Simulation summary

[DFT-r2SCAN] RhCoLaAs₂ (P4/nmm): absolute value of eQV_zz/h at the cobalt nucleus = 57.2 MHz, highest Co NQR frequency = 12.3 MHz, zz component of the Rh electric-field-gradient tensor in its principal axis system = -3.56 ×10²¹ V/m², η of the EFG at Rh = 0.00
[DFT-HSE06] C49-TiSi₂(021)/Si(110):Cl_i (interface site), 2D concentration of 1.19×10¹⁴ atoms per cm² (remark: another sort of site lies lower; an idealized interface; the same calculation in r2SCAN failed its lab check): electron Schottky barrier height = 0.43 eV, Schottky barrier height to p-type material, φBp = 0.72 eV
[DFT-PBEsol] ZnRu₄Ti₃ (R3̄m): formation enthalpy = -0.58 eV/atom
[r2SCAN+rVV10] SnSe₂(0001)/Mg₄Nb₂O₉(0001) interface: W_sep = 0.362 J m-2, minimum interfacial distance = 2.87 Å, interface dipole (ID) = -0.0223 eV
[r2SCAN+rVV10] NdSI (R3̄m): valence-band hole effective mass within the ab plane = 1.2 mₑ, hole mass parallel to the c-axis = 0.61 mₑ
[r2SCAN with HSE06 band edges] Al₂Y₄O₉ (P2₁/c), native aluminum interstitial (remark: further charges may be stable): free-to-bound emission linewidth at 300 K (hole capture in charge state +1) = 0.76 eV
[r2SCAN+rVV10] Co₂MnMg (P4/mmm), biaxial ε∥ = -2.25%, (001) plane: computed energy band gap = 0.00 eV
[r2SCAN+rVV10] Sr(101̄0)/Ti₅Si₃(0001) interface, fit 2: W_sep = 1.93 J m-2, minimum interfacial distance = 3.19 Å, contact potential difference = -1.77 eV
[DFT-r2SCAN] Ba₂SiTe₄ (112̄) surface (P2₁/m): surface energy = 0.29 J m-2
[DFT-r2SCAN] Sr₂Ru₀.₂₆₇Rh₀.₇₃₃O₄ (I4/mmm), randomly substituted solid solution: average magnitude of the local Rh spin moment (atomic spheres) = 0.40 μB, average magnitude of the local Ru spin moment (atomic spheres) = 1.39 μB, average magnitude of the local O spin moment (atomic spheres) = 0.09 μB
[DFT-r2SCAN] SnTiF₆ (Fm3̄m): formation enthalpy = -3.16 eV/atom
[DFT-r2SCAN] Al₄Pt₃PdCa₂ (P4̄m2): CIELAB lightness = 85, a* value = 2, colour coordinate b* = 6, C* value in CIELAB color space = 6